{"compound": "C26H16", "space_group": "#2", "system": "at 0.5 GPa", "method": "r2SCAN+D3(BJ)", "d_max from C to its first coordination shell [Å]": 1.455}
{"compound": "SnCSi", "space_group": "Imm2", "system": "+2.4% biaxial strain in the (001) plane", "method": "DFT (r2SCAN)", "d_max from C to its first coordination shell [Å]": 2.251, "out-of-plane strain normal to (001) [%]": -2.087}